Calculated properties

Calculations on IrSn (space group P6/mmm) with r2SCAN meta-GGA yield a DOS at E$_{F}$ of 0.26 per eV per atom.
With EAM (force field), we obtain for WPt3 (space group I4/mmm) (at 5 GPa) (remark: without LO-TO splitting) a highest-frequency Γ mode without LO–TO splitting of 163 cm⁻¹.
Calculations on Ca$_{2}$PdO$_{4}$ (space group Pbam) with r2SCAN meta-GGA yield a bandgap pressure coefficient α$_{P}$ of 0.3 meV/GPa, a computed derivative of the band gap with respect to ln V of -0.04 eV, a computed dE_g^dir/d ln V of -0.54 eV and a bulk modulus under hydrostatic loading of 125 GPa.
Calculations on the (111) surface of CaCoTe2O8 (space group Cmmm) (ending in half a plane of CoO2 over O, from the bulk band edges) with r2SCAN+U yield a surface ionization energy of 7.20 eV.
Calculations on AlMoO$_{3}$ (space group R3c) with r2SCAN+U yield a ρ$_{calc}$ of 5.53 g cm⁻³ and a ΔE vs. competing phases of 94 meV per atom.
Calculations on EuPt$_{2}$C (space group P6$_{2}$22) with PBE+U yield a heat of formation of -0.30 eV atom⁻¹.
Calculations on Ca$_{5}$Au$_{6}$Si$_{4}$ (space group Cm) with r2SCAN meta-GGA yield a DOS at E$_{F}$ with SOC of 0.36 per eV per atom.
With r2SCAN+rVV10, we obtain for Cd$_{2}$GeTe$_{4}$ (space group I$\bar{4}$) a computed E$_{g}$^dir of 0.90 eV and a computed band gap with SOC of 0.65 eV.
Calculations on Mg3Zr4N7 (space group Cmmm) with r2SCAN+rVV10 yield a ρ$_{calc}$ of 5.57 g cm⁻³, a ΔE vs. competing phases of 3 meV per atom, a cohesive energy of the solid of 6.23 eV atom⁻¹ and a total density of states (TDOS) at E$_{F}$ of 0.08 per eV per atom.
Calculations on Sr$_{3}$VN$_{3}$ (space group P6$_{3}$/m) with r2SCAN meta-GGA yield a strontium electric field gradient (V$_{zz}$) of 9.77 ×10²¹ V/m², a quadrupole asymmetry parameter for strontium of 0.01, an absolute value of the nuclear quadrupole coupling constant of strontium of 72.1 MHz, a frequency of the uppermost Sr NQR line of 12.0 MHz, a vanadium electric field gradient (V$_{zz}$) of 12.9 ×10²¹ V/m² and a quadrupole asymmetry parameter for vanadium of 0.00.
With DFT (PBEsol), we obtain for BeCdSn$_{2}$As$_{4}$ (space group I$\bar{4}$2m) a bulk modulus B of 61 GPa.
Calculations on a (121)-oriented Ba$_{2}$ScGaO$_{5}$ surface (space group Imma) (outermost layer O, subsurface 2 Ba, from the bulk band edges) with r2SCAN meta-GGA yield a surface electron affinity χ of 0.76 eV.